Computed values

lithium iron scandium oxide (Li2FeScO4) (Imma)
functional: r²SCAN+U
electron mass parallel to the a-axis: 0.79 m₀
electron effective mass along the b axis: 5.5 m₀

At1 Ce1 O1 (P4/nmm)
functional: r²SCAN+rVV10
ab-plane effective electron mass: 3.2 m₀

Mn3 O8 P2 (P2_1/c)
functional: r²SCAN+U
effective electron mass at 6° to the [10−1] direction: 0.51 m₀
electron effective mass along the b axis: 0.52 m₀
effective electron mass at 24° to the [101] direction: 0.53 m₀

rubidium silver uranium sulfide (Rb2AgU3S8) (Cm)
functional: r²SCAN+rVV10
electron mass parallel to the a-axis: 0.55 m₀
electron effective mass along the b axis: 2.2 m₀

K2 Mg1 O10 Si4 (P-1)
functional: r2SCAN meta-GGA
electron effective mass in a direction tilted 14 degrees from the a axis: 0.50 m₀
effective mass of electrons (4° from the normal to the a–c plane): 0.51 m₀
effective electron mass at 14° to the [101] direction: 0.55 m₀

aluminum chloride (AlCl5) (Cm)
functional: r²SCAN+rVV10
electron effective mass in a direction tilted 7 degrees from the perpendicular to the ab plane: 0.47 m₀
electron effective mass along the b axis: 2.6 m₀
electron effective mass in a direction tilted 7 degrees from the a axis: 5.0 m₀

B1 Be2 Cs1 F2 O3 (R32)
functional: r2SCAN meta-GGA
ab-plane effective electron mass: 0.55 m₀
effective electron mass in the c direction: 0.47 m₀

C6H4AgN3O3 (P21/c)
functional: r²SCAN+rVV10
electron effective mass along the b axis: 6.8 m₀
electron mass parallel to the a-axis: 9.1 m₀

C13H18N2O2S (P-1)
functional: r²SCAN+rVV10
effective electron mass at 19° to the [101] direction: 2.5 m₀
effective electron mass at 19° to the [10−1] direction: 4.5 m₀
effective mass of electrons (13° from the normal to the a–c plane): 11 m₀

C18H20Li2O12 (P-1)
functional: r²SCAN+rVV10
effective electron mass at 14° to the [01−1] direction: 35 m₀

potassium platinum phosphide (K2PtP2) (Cmcm)
functional: r²SCAN+rVV10
electron mass parallel to the a-axis: 0.45 m₀
effective electron mass in the c direction: 2.3 m₀
electron effective mass along the b axis: 4.2 m₀

C14H14O3 (P21)
functional: r²SCAN+rVV10
electron effective mass along the b axis: 3.3 m₀
electron effective mass in a direction tilted 24 degrees from the a axis: 42 m₀

Cl4 H2 (Cm)
functional: r²SCAN+rVV10
effective electron mass at 22° to the a* axis: 5.2 m₀
electron effective mass along the b axis: 6.1 m₀
effective electron mass at 5° to the [10−1] direction: 8.9 m₀

francium lithium palladium fluoride (Fr2LiPd3F12) (R-3m)
functional: r2SCAN meta-GGA
ab-plane effective electron mass: 1.9 m₀
effective electron mass in the c direction: 3.4 m₀

Cs-Rb-Zn-Sn compound CsRbZnSn (P2_1/m)
functional: r2SCAN meta-GGA
electron effective mass in a direction tilted 6 degrees from the a axis: 0.69 m₀
electron effective mass along the b axis: 0.92 m₀
electron effective mass in a direction tilted 6 degrees from the perpendicular to the ab plane: 2.1 m₀

MnVO4 (Cm)
functional: r²SCAN+U
electron effective mass along the b axis: 4.4 m₀
effective electron mass in the c direction: 5.9 m₀

Cl4 F2 K2 Re1 (I4/mmm)
functional: r²SCAN+rVV10
ab-plane effective electron mass: 9.0 m₀

indium protactinium niobium oxide (In2PaNbO8) (Cmmm)
functional: r2SCAN meta-GGA
effective electron mass in the c direction: 1.4 m₀
electron effective mass along the b axis: 2.4 m₀
electron mass parallel to the a-axis: 2.5 m₀

orthorhombic AgTaO3 (Cmcm)
functional: r2SCAN meta-GGA
electron effective mass along the b axis: 0.32 m₀
effective electron mass in the c direction: 0.34 m₀
electron mass parallel to the a-axis: 3.3 m₀

Fe1 Na1 O8 Se2 (C2/m)
functional: r²SCAN+U
electron mass parallel to the a-axis: 4.6 m₀
electron effective mass along the b axis: 10 m₀

RbCeBeSe3 (P21/m)
functional: r²SCAN+rVV10
electron effective mass along the b axis: 13 m₀
electron effective mass m* parallel to the reciprocal axis a*: 43 m₀

Br4 Ge1 Mg1 (R-3m)
functional: r²SCAN+rVV10
ab-plane effective electron mass: 0.30 m₀
effective electron mass in the c direction: 3.0 m₀

Bi4 Cl1 I3 O4 (Amm2)
functional: r²SCAN+rVV10
electron mass parallel to the a-axis: 0.25 m₀
electron effective mass along the b axis: 0.25 m₀
effective electron mass in the c direction: 3.7 m₀

potassium promethium neptunium sulfide (K3Pm3NpS8) (R-3m)
functional: r²SCAN+rVV10
ab-plane effective electron mass: 2.8 m₀

lithium strontium beryllium oxide (Li2SrBe4O6) (P4/ncc)
functional: r2SCAN meta-GGA
ab-plane effective electron mass: 1.3 m₀
effective electron mass in the c direction: 3.7 m₀

yttrium zinc rhodium oxide (Y2ZnRhO6) (P2_1/c)
functional: r2SCAN meta-GGA
electron effective mass along the b axis: 6.5 m₀
effective electron mass at 20° to the [101] direction: 28 m₀

barium copper rhenium oxide (Ba2CuReO6) (R-3m)
functional: r2SCAN meta-GGA
ab-plane effective electron mass: 1.5 m₀
effective electron mass in the c direction: 3.4 m₀

B2 Ba1 Mg2 O6 (P-1)
functional: r2SCAN meta-GGA
effective electron mass at 29° to the [1−1−1] direction: 0.44 m₀
effective electron mass at 22° to the [01−1] direction: 0.51 m₀
effective electron mass at 7° to the [111] direction: 0.65 m₀

Cl5 Cs3 I2 Sn2 (I4/mmm)
functional: r²SCAN+rVV10
ab-plane effective electron mass: 0.25 m₀
effective electron mass in the c direction: 5.2 m₀

Fe1 O6 Sb1 Zr1 (P312)
functional: r²SCAN+U
ab-plane effective electron mass: 3.2 m₀
effective electron mass in the c direction: 12 m₀

cesium silver niobium oxide (Cs2AgNbO4) (I-4)
functional: r2SCAN meta-GGA
ab-plane effective electron mass: 0.65 m₀
effective electron mass in the c direction: 0.67 m₀

rubidium potassium rhodium chloride (Rb2KRhCl6) (P-3m1)
functional: r²SCAN+rVV10
ab-plane effective electron mass: 1.2 m₀
effective electron mass in the c direction: 19 m₀